formula	space group	theory	remark	result
rhombohedral NaMnF₃	R3	DFT (r2SCAN)	-	cell volume V (hexagonal axes) 1578 Å³; number of atoms in the cell 120; volume per atom 13.15 Å³
anti-Ruddlesden–Popper Ba₄As₂O	I4/mmm	hybrid DFT (HSE06)	-	cell volume V 459.9 Å³; number of formula units Z 2
BiZnAsBr2	Pm	r2SCAN+D4	-	cell volume V (10 atoms) 319.4 Å³
La4Pt2Pd2As3P	Imm2	DFT (PBEsol)	-	cell volume V 515.1 Å³; number of formula units Z 2
tetragonal Pb₄SnSe₂Te₃	I4mm	DFT (PBEsol)	-	cell volume V 619.2 Å³; number of atoms in the cell 20; volume per atom 30.96 Å³
hexagonal NbMo₂CN₂	P6̄m2	DFT (PBEsol)	-	cell volume V 61.31 Å³; number of formula units Z 1
BeZr6I12	R-3	DFT (r2SCAN)	-	cell volume V (hexagonal axes) 1959 Å³; number of atoms in the cell 57
monoclinic Th₂Pd₂Sn	C2/c	DFT (r2SCAN)	-	cell volume V (Z = 4) 471.6 Å³
BeThF6	Fm-3m	r2SCAN0	-	cell volume V 500.2 Å³; number of formula units Z 4
monoclinic RbK₂Yb₃S₆	C2/m	DFT (PBEsol)	-	cell volume V (24 atoms) 599.3 Å³
Mo2Co3Ni	P-6m2	HSE12	doubtful	cell volume V 81.31 Å³; number of atoms in the cell 6
trigonal NaPbIrH₆	P3m1	optB88-vdW	-	cell volume V (Z = 1) 103.9 Å³; volume per atom 11.55 Å³
monoclinic KLaMnO₃	C2/m	PBE+U	-	cell volume V 402.5 Å³; number of formula units Z 4
NiSnF6	R-3	DFT (PBE)	-	cell volume V (hexagonal axes) 336.2 Å³; number of atoms in the cell 24; volume per atom 14.01 Å³
cubic Li₄Be₃V₃O₁₂Cl	P4̄3n	r2SCANh	-	cell volume V (46 atoms) 569.5 Å³
trigonal FeCo₄Pd	P3m1	SevenNet-l3i5 (machine-learned potential)	-	cell volume V (6 atoms) 72.34 Å³
tetragonal YTaO₄	I4₁/amd	PET-OMAD-S (machine-learned potential)	-	cell volume V 346.7 Å³; number of atoms in the cell 24
GaAlNP	Pmc21	RPBE+D3	-	cell volume V (8 atoms) 124.5 Å³
tetragonal CoPt	P4/nmm	DFT (PBEsol)	-	cell volume V 51.58 Å³; number of atoms in the cell 4
trigonal PtHfIrO₆	P312	DFT (r2SCAN)	-	cell volume V 100.6 Å³; number of formula units Z 1
hexagonal Zr₉MoCr₃Ni	P6₃/mmc	DFT (PBE)	-	cell volume V (28 atoms) 537.0 Å³
Y2CoNi4Si3	P-4m2	SOGGA	-	cell volume V (Z = 1) 142.6 Å³
tialite (Al₂TiO₅)	-	hybrid DFT (HSE06)	-	cell volume V (32 atoms) 323.2 Å³
SrHg3Ga	I4mm	DFT (PBEsol)	-	cell volume V (10 atoms) 245.8 Å³
tetragonal CrPt₅As	P4/mmm	DFT (r2SCAN)	-	cell volume V 110.2 Å³; number of atoms in the cell 7; volume per atom 15.75 Å³
orthorhombic CsMg₂Cd₂As₃	Pmmm	DFT (r2SCAN)	-	cell volume V (8 atoms) 220.4 Å³; volume per atom 27.54 Å³
Nb	Im-3m	r2SCAN+rVV10	-	cell volume V 35.72 Å³; number of atoms in the cell 2
orthorhombic Pb₂Cd₂S₃Te	Amm2	hybrid DFT (HSE06)	-	cell volume V 492.9 Å³; number of formula units Z 2
MgHf2Pd2	P4/mbm	DFT (r2SCAN)	-	cell volume V (Z = 2) 189.4 Å³
rhombohedral LiFeHfZrO₆	R3	PET-OMat-S (machine-learned potential)	-	cell volume V (hexagonal axes, 30 atoms) 351.2 Å³
CaHfO3	Cmcm	DFT (r2SCAN)	-	cell volume V (20 atoms) 248.6 Å³
orthorhombic Sc₂GaAlAs₄	Amm2	DFT (r2SCAN)	-	cell volume V 410.8 Å³; number of formula units Z 2